Simulation summary

## CaRu2O6 (No. 62)
r²SCAN results
S_vib at 50 K: 5.4 J/(mol K)
S_vib at 100 K: 29.7 J/(mol K)
S_vib at 200 K: 95.4 J/(mol K)
S_vib at 298 K: 156.6 J/(mol K)
S_vib at 600 K: 290.7 J/(mol K)
S_vib at 1000 K: 400.5 J/(mol K)

## phosphorus (P) (No. 164)
r²SCAN+rVV10 results
S_vib at 50 K: 2.0 J/(mol K)
S_vib at 100 K: 6.6 J/(mol K)
S_vib at 200 K: 15.9 J/(mol K)
S_vib at 298 K: 23.6 J/(mol K)
S_vib at 600 K: 39.3 J/(mol K)
S_vib at 1000 K: 51.7 J/(mol K)
experiment: P (phase not stated): standard entropy 5.45 cal/(mol K) (form listed as P, not P4)

## BaPt2O6 (No. 162)
r²SCAN results
S_vib at 50 K: 24.3 J/(mol K)
S_vib at 100 K: 63.9 J/(mol K)
S_vib at 200 K: 136.8 J/(mol K)
S_vib at 298 K: 198.9 J/(mol K)
S_vib at 600 K: 333.0 J/(mol K)
S_vib at 1000 K: 442.8 J/(mol K)

## scandium dioxide (ScO2) (No. 12)
r²SCAN results
S_vib at 50 K: 0.9 J/(mol K)
S_vib at 100 K: 6.0 J/(mol K)
S_vib at 200 K: 24.9 J/(mol K)
S_vib at 298 K: 44.1 J/(mol K)
S_vib at 600 K: 87.9 J/(mol K)
S_vib at 1000 K: 124.2 J/(mol K)

## zircon-type samarium arsenate (SmAsO4)
r²SCAN results
S_vib at 50 K: 7.8 J/(mol K)
S_vib at 100 K: 31.2 J/(mol K)
S_vib at 200 K: 80.4 J/(mol K)
S_vib at 298 K: 120.6 J/(mol K)
S_vib at 600 K: 207.6 J/(mol K)
S_vib at 1000 K: 279.6 J/(mol K)

## BiGa2AlSe6 (No. 15)
r²SCAN+rVV10 results
S_vib at 50 K: 67 J/(mol K)
S_vib at 100 K: 158 J/(mol K)
S_vib at 200 K: 294 J/(mol K)
S_vib at 298 K: 385 J/(mol K)
S_vib at 600 K: 553 J/(mol K)
S_vib at 1000 K: 679 J/(mol K)

## orthorhombic NaTaO3 (Pnma)
r²SCAN results
S_vib at 50 K: 7.0 J/(mol K)
S_vib at 100 K: 28.5 J/(mol K)
S_vib at 200 K: 73.5 J/(mol K)
S_vib at 298 K: 110.0 J/(mol K)
S_vib at 600 K: 186.5 J/(mol K)
S_vib at 1000 K: 247.5 J/(mol K)

## Bi4Ta2O11 (P-1)
r²SCAN results
S_vib at 50 K: 54 J/(mol K)
S_vib at 100 K: 148 J/(mol K)
S_vib at 200 K: 313 J/(mol K)
S_vib at 298 K: 442 J/(mol K)
S_vib at 600 K: 706 J/(mol K)
S_vib at 1000 K: 915 J/(mol K)
experiment: Bi4Ta2O11 (phase not stated): standard entropy 449.6 J/(mol K) (298.15 K, low-temperature heat capacity)

## ordered GeTe0.5S0.5 (No. 11)
r²SCAN results
S_vib at 50 K: 15.2 J/(mol K)
S_vib at 100 K: 36.2 J/(mol K)
S_vib at 200 K: 65.4 J/(mol K)
S_vib at 298 K: 84.2 J/(mol K)
S_vib at 600 K: 118.4 J/(mol K)
S_vib at 1000 K: 143.6 J/(mol K)

## L12 TiIr3 (No. 221)
r²SCAN results
S_vib at 50 K: 9.2 J/(mol K)
S_vib at 100 K: 40.4 J/(mol K)
S_vib at 200 K: 94.4 J/(mol K)
S_vib at 298 K: 131.2 J/(mol K)
S_vib at 600 K: 198.8 J/(mol K)
S_vib at 1000 K: 249.2 J/(mol K)

## thenardite (sodium sulfate) (Na2SO4)
r²SCAN results
S_vib at 50 K: 11.2 J/(mol K)
S_vib at 100 K: 42.0 J/(mol K)
S_vib at 200 K: 100.1 J/(mol K)
S_vib at 298 K: 144.9 J/(mol K)
S_vib at 600 K: 242.2 J/(mol K)
S_vib at 1000 K: 324.1 J/(mol K)
experiment: standard entropy 150 J/(mol K) (298 K)

## iron orthotitanate (Fe2TiO4) (No. 15)
r²SCAN+U results
S_vib at 50 K: 7.7 J/(mol K)
S_vib at 100 K: 32.2 J/(mol K)
S_vib at 200 K: 88.2 J/(mol K)
S_vib at 298 K: 137.9 J/(mol K)
S_vib at 600 K: 244.3 J/(mol K)
S_vib at 1000 K: 329.7 J/(mol K)
experiment: Fe2TiO4 (ulvospinel, Fd-3m): standard entropy 180.4 J/(mol K) (298.15 K)

## BiFe2InO6 (No. 146)
r²SCAN+U results
S_vib at 50 K: 16 J/(mol K)
S_vib at 100 K: 55 J/(mol K)
S_vib at 200 K: 141 J/(mol K)
S_vib at 298 K: 215 J/(mol K)
S_vib at 600 K: 370 J/(mol K)
S_vib at 1000 K: 493 J/(mol K)

## Ba2MnTiO6 (R-3m)
r²SCAN+U results
S_vib at 50 K: 15 J/(mol K)
S_vib at 100 K: 54 J/(mol K)
S_vib at 200 K: 139 J/(mol K)
S_vib at 298 K: 210 J/(mol K)
S_vib at 600 K: 363 J/(mol K)
S_vib at 1000 K: 486 J/(mol K)

## praseodymium pentaphosphide (PrP5) (No. 11)
r²SCAN results
S_vib at 50 K: 13.8 J/(mol K)
S_vib at 100 K: 45.0 J/(mol K)
S_vib at 200 K: 105.6 J/(mol K)
S_vib at 298 K: 153.0 J/(mol K)
S_vib at 600 K: 249.0 J/(mol K)
S_vib at 1000 K: 323.4 J/(mol K)

## CoCr2SeS3 (No. 44)
r²SCAN results
S_vib at 50 K: 9.8 J/(mol K)
S_vib at 100 K: 44.1 J/(mol K)
S_vib at 200 K: 120.4 J/(mol K)
S_vib at 298 K: 179.2 J/(mol K)
S_vib at 600 K: 293.3 J/(mol K)
S_vib at 1000 K: 381.5 J/(mol K)